Calculated properties

With r2SCAN+DMFT at 600 K with a fixed double counting, paramagnetic, with an assumed rate for phonons, we obtain for Zr2Fe2Ni5 [C2/m] a resistivity at 600 K by DMFT of 81 μΩ cm.